Simulation summary

| Crystal | Space group | Functional | Centroid of the occupied Te 5p PDOS (E<sub>VBM</sub> = 0) [eV] | Sulfur 3p occupation number per atom | Centroid of the occupied S 3p PDOS (E<sub>VBM</sub> = 0) [eV] |
|---|---|---|---|---|---|
| ordered LiInTe<sub>1.5</sub>S<sub>0.5</sub> | C2, no. 5 | r²SCAN+rVV10 | -1.65 | 4.9 | -2.51 |